First-principles data

| Compound | Symmetry | Method | Result |
|---|---|---|---|
| AsNiZr | P-62m | r2SCAN | conventional cell volume 139.3 Å³; number of formula units Z 3 |
| L12 CrCo3 | Pm-3m | PBEsol | conventional cell volume 40.88 Å³; number of atoms in the cell 4 |
| AsGa3N3Sb | Cm | HSE06 | conventional cell volume (Z = 2) 241.4 Å³ |
| Ba2GdInSe5 | Cmc21 | revPBE | conventional cell volume 1159 Å³; number of formula units Z 4 |